{"formula": "CsYIn₂I₆", "sg": "#146", "xc": "r2SCAN+rVV10", "energy above hull [meV/atom]": 72, "cohesive energy [eV/atom]": 3.07, "density [g/cm³]": 4.25, "formation energy with spin-orbit coupling [eV/atom]": -1.144}
{"formula": "YbRu₂O₆", "sg": "#162", "xc": "r2SCAN", "energy above hull [meV/atom]": 9, "cohesive energy [eV/atom]": 5.30, "density [g/cm³]": 7.19, "formation energy with spin-orbit coupling [eV/atom]": -1.790}
{"formula": "Cr₃TeO₈", "sg": "#186", "xc": "r2SCAN+U", "energy above hull [meV/atom]": 111, "density [g/cm³]": 5.05, "formation energy with spin-orbit coupling [eV/atom]": -1.832}
{"formula": "Y₃PtSn₂", "sg": "#62", "xc": "r2SCAN", "energy above hull [meV/atom]": 23, "cohesive energy [eV/atom]": 5.11, "density [g/cm³]": 7.33, "formation energy with spin-orbit coupling [eV/atom]": -1.013}